Computed values

film of PtCoO2(0001) on ThCl4(100) | r²SCAN+rVV10 | shortest distance across: 2.30 Å | interface dipole: 0.62 eV
TlSrSn2O6 (space group Fm-3m) | a learned potential, harmonic, on a structure that the potential relaxed and DFT didn't | lowest optical phonon at Γ (negative if imaginary) by a learned potential: -209 cm⁻¹ | highest phonon at Γ without the LO shift by a learned potential: 868 cm⁻¹ | lowest phonon among the waves that double the cell (negative if imaginary) by a learned potential: -201 cm⁻¹ | most imaginary phonon (negative, or 0 if there is none) by a learned potential: -209 cm⁻¹ | top of the phonon spectrum by a learned potential: 868 cm⁻¹